With r²SCAN, we obtain for Li2ZnO2 [P21/m] a density of 3.51 g/cm³, an energy above competing phases of 100 meV/atom and a cohesive energy of 3.83 eV/atom.

With PET-MAD-S 1.6+D3(BJ) (machine-learned potential), we obtain for a freestanding sheet of trigonal MoSTe [P3̄m1] (2-layer slab) a cleavage energy of 0.48 J/m².

With GGA-PBEsol, we obtain for Al4AsBi3 [P-4m2] an elastic constant C44 of 31.14 GPa, a Poisson's ratio (Hill average) of 0.283, a longitudinal speed of sound in a polycrystal of 3.761 km/s, a transverse speed of sound in a polycrystal of 2.070 km/s and an elastic Debye temperature of 222.3 K.

With GGA-PBEsol, we obtain for trigonal PbSbAsO₆ [P3̄1c] (+1.2% (0001) biaxial strain) a lattice constant a of 5.201 Å, a lattice constant c of 10.67 Å, a density of 6.642 g/cm³, a mean distance to the nearest neighbour of 1.965 Å, a shortest distance from Sb to its first shell of neighbours of 2.014 Å and a longest distance from Sb to its first shell of neighbours of 2.014 Å.